Simulation summary

| crystal | symmetry | theory | result |
|---|---|---|---|
| PbSb2O6-type strontium metaantimonate | P3̄1m | DFT-r2SCAN | cell volume V (9 atoms) 131.0 Å³ |
| Ba2Ti2Te5 | P-1 | DFT-r2SCAN | conventional cell volume 608.0 Å³; number of atoms in the cell 18 |
| Y₂Ga₂AlInN₆ | P1 | revPBE | cell volume 173.1 Å³; number of formula units Z 1 |
| Ta10NiIr | P-1 | DFT-PBEsol | unit cell volume 201.0 Å³; number of atoms in the cell 12; volume per atom 16.75 Å³ |
| copper ditelluride | Pnnm | DFT-r2SCAN | volume of the unit cell (6 atoms) 150.4 Å³ |
| SrLa₂Ag₆ | P6/mmm | DFT-r2SCAN | unit cell volume 228.2 Å³; number of atoms in the cell 9; volume per atom 25.35 Å³ |
| Mg₃Ta₃W₂Au₄ | P4mm | DFT-r2SCAN | unit cell volume (36 atoms) 622.8 Å³; volume per atom 17.30 Å³ |
| TiTaCN | P4/mmm | MACE-MPA-0 (machine-learned potential) | unit cell volume 41.34 Å³; number of atoms in the cell 4 |
| LaGe₄C₄ | P6̄m2 | PBEsol+D3(BJ) | unit cell volume (9 atoms) 170.4 Å³; volume per atom 18.93 Å³ |
| Fe9AlGa2 | Immm | DFT-PBEsol | unit-cell volume 272.7 Å³; number of atoms in the cell 24 |
| In₃Se₄ | C2/m | PET-OMat-S (machine-learned potential) | conventional cell volume (Z = 2) 381.6 Å³ |
| BaCoF₄ | Cmc2₁ | r2SCAN+U | volume of the unit cell (Z = 4) 358.6 Å³ |
| Cs₂MgBr₄ | I4/mmm | DFT-r2SCAN | conventional cell volume 519.3 Å³; number of formula units Z 2 |
| In₄AsP₂Sb | I4̄2m | DFT-PBEsol | cell volume 451.9 Å³; number of atoms in the cell 16; volume per atom 28.25 Å³ |
| ordered Sn₀.₇₅Si₀.₂₅ | P3m1 | SevenNet-0 (machine-learned potential) | unit cell volume (12 atoms) 381.8 Å³ |
| CeYBr3 | C2/m | r2SCAN+rVV10 | unit-cell volume 627.6 Å³; number of formula units Z 4 |